First-principles data

NbSr4Sb3O14 (space group Cm, No. 8); SevenNet-l3i5 (machine-learned potential); conventional cell volume (Z = 2) 640.6 Å³
TiNbGe (space group P-62m); PET-OMAD-S (machine-learned potential); unit cell volume (Z = 3) 145.3 Å³; volume per atom 16.14 Å³
Mo2ZrB4 (space group Immm, No. 71); r2SCAN+D3(BJ)-ATM; cell volume V 142.6 Å³; number of formula units Z 2
SnScCuSe4 (space group Imma, No. 74); r2SCAN meta-GGA; unit cell volume (28 atoms) 664.7 Å³
Sn2Cd2AsSb3 (space group C2, No. 5); HSE06 hybrid DFT; unit-cell volume 527.9 Å³; number of formula units Z 2; volume per atom 33.00 Å³
Mo3CrV4 (space group Fmmm, No. 69); HSE06 hybrid DFT; cell volume 437.5 Å³; number of formula units Z 4; volume per atom 13.67 Å³
GaMgHf4N2 (space group P-6m2, No. 187); r2SCAN meta-GGA; unit cell volume (Z = 1) 129.5 Å³
GeSi4C (space group Cm); DFT (PBE); conventional cell volume (12 atoms) 204.5 Å³